Task: estimate the r²SCAN result for BiRhSe in #198 (absolute temperature 300 K).
Answer: median heat-carrier MFP 100 nm, median group speed of heat-conducting phonon modes 2.2 km/s and thermal-conductivity-weighted median phonon lifetime 42 ps

Task: estimate the r²SCAN result for LiTaO3 in P213.
Answer: mean Li Bader volume 3.1 Å^3, mean Ta Bader volume 9.2 Å^3 and mean O Bader volume 13.7 Å^3

Task: estimate the HSE06 result for C₂H₉N₄O₄PS in #2.
Answer: theoretical energy gap 4.5 eV

Task: estimate the HSE06+SOC result for cubic BaSi₂.
Answer: intrinsic Seebeck coefficient at 300 K with DOS scattering 583 μV K⁻¹, intrinsic Seebeck coefficient at 600 K with DOS scattering 318 μV K⁻¹ and intrinsic Seebeck coefficient at 900 K with DOS scattering 233 μV K⁻¹